Task: estimate the r²SCAN+rVV10 result for CaPtHf2O6 (Cmmm).
Answer: unit cell volume 255.6 Å³ and number of atoms in the cell 20

Q: What does SevenNet-l3i5 (machine-learned potential) give for AgTaF$_{6}$ (silver hexafluorotantalate) (R-3m)?
A: The unit cell volume (hexagonal axes, 24 atoms) is 371.1 Å³.

Q: What does DFT-r2SCAN give for NaTl$_{7}$U$_{2}$O$_{10}$ (P1)?
A: The unit cell volume (20 atoms) is 388.8 Å³.

Task: estimate the DFT-r2SCAN result for CaCuAgSi$_{2}$ (I-4m2).
Answer: unit cell volume (10 atoms) 175.8 Å³ and volume per atom 17.58 Å³